{"formula": "Cu2SiSe3", "sg": "Cc", "xc": "strained cells' levels (r²SCAN, without spin-orbit coupling)", "DP constant for holes [eV]": 2.1}
{"formula": "BaB2S3O13", "sg": "Pnma", "case": "300 K", "xc": "r2SCAN", "frequency below which phonons contribute 50% of κL [cm^-1]": 53}
{"formula": "VGeP", "sg": "I4mm", "xc": "PET-OMAD-S (machine-learned potential)", "remark": "without LO-TO splitting", "ω_max(Γ) [cm^-1]": 322}
{"formula": "K2CN2", "sg": "C2/m", "xc": "r2SCAN", "formation energy from the elements [eV atom⁻¹]": -0.60}